Calculated properties

Crystal, Symmetry, Method, Magnetisation [T], Spin polarisation at Fermi level [%]
TiNbMnCo, P4mm, r2SCAN, 0.22, 66